Sc2WCo5B2 (space group P4/mbm) by r2SCAN => calculated E_gap with SO coupling 0.00 eV
BaSr2S3 (space group Immm), T/K = 300 by r2SCAN+rVV10 => median mean free path (MFP) of heat-conducting phonons 45 nm, median vg of heat-carrying phonons 2.4 km s⁻¹, τ_median of heat-conducting phonons 16 ps
Ti4MnRh5 (space group P4/mmm) by r2SCAN => net magnetization 0.40 T, spin polarisation at the Fermi level -7 %
Ca6Ge2O (space group P2_1/c) by r2SCAN => ΔHf -1.14 eV atom⁻¹
greenockite (CdS), F dopant on a S site (F_{S}) by r2SCAN+rVV10 with HSE06 band edges => transition level ε(1+/1−) measured from the VBM 2.03 eV, transition level ε(1+/1−) measured down from the CBM 0.20 eV
C8H18N2Te4 (space group C2/m) by HSE12 => electron effective mass m* 1.16 m₀
YAcUO6 (space group P-31c) by r2SCAN => energy above the ground-state hull 61 meV per atom, cohesive energy per atom 6.97 eV atom⁻¹, density 7.16 g/cm^3, DFT+SOC formation energy -3.648 eV atom⁻¹
Ga3AlAs4 (space group P3m1) by GFN1-xTB (tight binding) => minimum optical phonon frequency ω_min at the Γ point (imaginary modes negative) 40.29 cm^-1